## cubic GaN(110)/orthorhombic CaZrO3(100)
r²SCAN+rVV10 with HSE06 band edges results
valence offset (film less substrate): 1.67 eV
conduction offset (film less substrate): -0.956 eV